Calculated properties

| Formula | Space group | System | Theory | Remark | Result |
|---|---|---|---|---|---|
| NiMgAs | P4/nmm, tetragonal | - | r²SCAN | - | reflectance (450 nm) 35 %; reflectance (550 nm) 33 %; reflectance (633 nm) 29 %; reflectance (650 nm) 29 % |
| AlGa7Sb8 | F-43m, cubic | - | r²SCAN | - | band gap's slope at 300 K (by vibrations at a fixed lattice) -0.21 meV/K; band gap's zero point shift (by vibrations at a fixed lattice) -21 meV; band gap's shift at 300 K (by vibrations at a fixed lattice) -71 meV |
| Cu3KF8 | C2/m, monoclinic | - | r²SCAN | - | nearest neighbours (Cu–F) 1.87 Å; nearest neighbours (K–F) 2.51 Å |
| cubic V2ZrO7 | Pa-3, cubic | hole-type charge carriers | HSE06 + SOC | The holes are so heavy that they may hop rather than move in bands, which the calculation assumes | Seebeck coefficient at 600 K (doping 1e+18 per cm³) 806 μV/K; Seebeck coefficient at 600 K (doping 1e+19 per cm³) 607 μV/K; Seebeck coefficient at 600 K (doping 1e+20 per cm³) 409 μV/K; Seebeck coefficient at 600 K (doping 1e+21 per cm³) 206 μV/K |
| Ba3SeS2 | P-3m1 | - | r²SCAN+rVV10 | - | elastic constant (C11) 76.5 GPa; elastic constant (C12) 24.4 GPa; elastic constant (C13) 32.8 GPa; elastic constant (C33) 68.0 GPa; elastic constant (C44) 34.7 GPa; elastic constant (C14) 11.9 GPa |
| glassy Zr–Al–Si (51 at.% Zr, 28 at.% Al and 21 at.% Si) | - | - | r²SCAN | a learned potential made the glass | harmonic heat capacity (500 K) 0.401 J/(g K); harmonic heat capacity (600 K) 0.406 J/(g K) |
| thortveitite-type In2Si2O7 | - | - | mTASK | - | calculated widest gap near the Fermi level 5.047 eV; calculated gap between filled and empty levels 5.047 eV |
| PtRh4La2B4 | Fmmm, orthorhombic | - | r²SCAN | - | volume 14.5 Å³/atom |